Calculated properties

L10 ZnPd by r2SCAN meta-GGA → density 10.22 g/cm^3, E_coh 3.37 eV/atom, density of states at the Fermi level 0.204 per eV per atom
Zn₃HgTe₄ (Pmn2₁, orthorhombic), Al dopant on a Zn site, crystallographic site 2a located at 0, 0.83, 0.5 by HSE06 hybrid DFT → (0/+1) donor level above the valence band 1.63 eV, (0/+1) donor level below the conduction band 0.01 eV, (−1/0) acceptor level above the valence band 1.63 eV, (−1/0) acceptor level below the conduction band 0.01 eV
HfScY₂P₄ (P2/m, monoclinic) by r2SCAN meta-GGA → bare Drude plasma energy 4.23 eV, ħω of the lowest plasmon 17.63 eV, percentage of solar radiation absorbed by an opaque slab 60 %, VLT (10 nm film) 38 %, energy width ΔE of the hyperbolic window 0.00 eV, mean imaginary dielectric constant ε₂ due to interband transitions at wavelengths of 800 to 2500 nm 3.4
CuCdZnF6 (P-31c) by HSE06 hybrid DFT → calculated band gap 4.39 eV
MoRbBr₆ (C2/c, monoclinic) by r2SCAN+U+rVV10 → E_hull 112 meV/atom, density 4.20 g/cm^3
pseudobrookite-type TiSc₂O₅, under biaxial strain of +0.8% in the (001) plane by r2SCAN meta-GGA → volume 12.7 Å3/atom
Al₂Cu₂SeS₃ (C2, monoclinic) by DD-r2SCANH with spin-orbit coupling → difference between the lowest direct and fundamental band gaps (E_dir − E_g) in DD-r2SCANH 0.00 eV
C8H4O4Sn (C2), electrons by r2SCAN with spin–orbit coupling → maximum PF/τ at 300 K 7.4 ×10¹⁰ W/(m K² s), maximum PF/τ at 600 K 12 ×10¹⁰ W/(m K² s), maximum PF/τ at 900 K 14 ×10¹⁰ W/(m K² s)
Sr₂PO₃N (Pnma, orthorhombic), N on the O site, Wyckoff position 8d at (0.23, 0.53, 0.33) by r2SCAN with HSE06 band edges → unpaired-electron count n_unp at a net charge of +1 0.00, unpaired-electron count n_unp at a net charge of 0 1, unpaired-electron count n_unp at a net charge of -1 0.00
NaRbS (P4/nmm, tetragonal), calculated at 300 K by r2SCAN+rVV10 → phonon frequency below which 50% of the heat is carried 39 1/cm, phonon frequency below which 90% of the heat is carried 158 1/cm
As₂Te₃ (201) covered by ZrSi₂ (010) by r2SCAN+rVV10 with HSE06 band edges (remark: this method failed a lab check: a barrier's change between two metals on one substrate) → electron Schottky barrier 0.30 eV, hole Schottky barrier 0.37 eV
Ba₅OS₄ (I4, tetragonal) by r2SCAN+rVV10 → linear pressure coefficient of E_g -27.9 meV/GPa, calculated band gap volume deformation potential 1.27 eV, calculated derivative of the smallest direct gap with respect to ln V 1.45 eV, bulk modulus B 45.4 GPa